## rock-salt NaF (Fm-3m)
PBE results
cell volume V: 103.3 Å³
number of formula units Z: 4

## Sc₁₅CO₆N₈ (Immm)
r²SCAN results
cell volume V (Z = 2): 677.4 Å³

## Ga₄Se₃S (P3m1)
vdW-DF-cx results
cell volume V: 190.5 Å³
number of formula units Z: 1

## SrCaRu₂P₂ (Imma)
PET-OMat-S (machine-learned potential) results
cell volume V: 547.5 Å³
number of formula units Z: 4

## NaHg₂ (P6/mmm)
PBE results
cell volume V: 78.20 Å³
number of formula units Z: 1

## Co4ZrTaSi4 (Cmmm)
PBEsol results
cell volume V: 255.0 Å³
number of atoms in the cell: 20
volume per atom: 12.75 Å³

## BaIrNiGa (R3m)
r²SCAN results
cell volume V (hexagonal axes): 267.0 Å³
number of formula units Z: 3

## ordered Cd₀.₅Zn₀.₅Se (Pmc2₁)
LDA results
cell volume V (8 atoms): 192.7 Å³

## HfNb₃B₄ (Pmm2)
r²SCAN results
cell volume V (Z = 1): 94.08 Å³
volume per atom: 11.76 Å³

## SrPbSO6 (P312)
SevenNet-l3i5+D3(BJ) (machine-learned potential) results
cell volume V: 121.7 Å³
number of formula units Z: 1

## In₃AlGa₂As₃Sb₃ (P31m)
HSE06 results
cell volume V: 344.6 Å³
number of atoms in the cell: 12

## spinel cobalt rhodite
r2SCAN+U results
cell volume V: 620.5 Å³
number of formula units Z: 8
volume per atom: 11.08 Å³

## Ti₇RuV₁₆O₃₂ (I222)
HSE06 results
cell volume V (112 atoms): 1230 Å³
volume per atom: 10.98 Å³

## Pt3Ag (P4/mmm)
LDA results
cell volume V: 60.06 Å³
number of atoms in the cell: 4

## Mo₃VS₈ (Pmm2)
GFN1-xTB (tight binding) results
remark: doubtful: it relaxed to a cell whose proportions differ from the given one's by over 8%
cell volume V: 206.0 Å³
number of formula units Z: 1

## Cd₃ZnS₂Se₂ (Pmm2)
Stillinger-Weber (force field) results
cell volume V: 199.4 Å³
number of formula units Z: 1

## SiGeO4 (P63)
rigid-ion Morse (force field) results
remark: doubtful
cell volume V: 226.4 Å³
number of formula units Z: 2

## Ta₅TiC₂N₄ (Cm)
PBE results
cell volume V (Z = 2): 280.5 Å³

## ZrTi (P6/mmm)
r²SCAN results
cell volume V: 246.7 Å³
number of formula units Z: 6

## BaTa₄O₁₁ (R32)
r²SCAN results
cell volume V (hexagonal axes): 1264 Å³
number of formula units Z: 6

## 1T'-tantalum ditelluride
r2SCAN+D4 results
cell volume V (Z = 6): 487.1 Å³
volume per atom: 27.06 Å³

## LaCu₃Ge₂ (P6₃/mmc)
MACE-MPA-0 (machine-learned potential) results
cell volume V (Z = 2): 211.7 Å³
volume per atom: 17.64 Å³

## Cd₂Sn₂ZnSe₅ (R3m)
r²SCAN results
cell volume V (hexagonal axes, 30 atoms): 712.0 Å³

## TaNi (P4/nmm)
r²SCAN results
cell volume V: 57.01 Å³
number of atoms in the cell: 4